First-principles data

Compound	Space group	Functional	Remark	Total magnetic moment per formula unit [μB]
VSe2	R-3m	LDA	-	0.01
WMnLiCl₆	P312	r2SCAN+U	the magnetic order is undecided	2.00
Bi₃GdCa₃	P2₁3	r²SCAN	-	0.00
MgCu₂SiTeSe₃	Cm	HSE06	-	0.00